DFT results

Interstitial Se in MgHgSe2 in P3m1 (in the growth that favours it most) was studied in r²SCAN+rVV10 with HSE06 band edges, where its formation energy with Fermi level in mid gap equals 1.36 eV.